Calculated properties

Task: estimate the r2SCAN meta-GGA result for Ti$_4$Ta$_9$V$_5$Ge$_6$C$_{12}$ (space group Cm, No. 8).
Answer: smallest cell that fits 4H-SiC(0001) within 2% 25 Å² and strain at the best simple match to 4H-SiC(0001) 1.2 %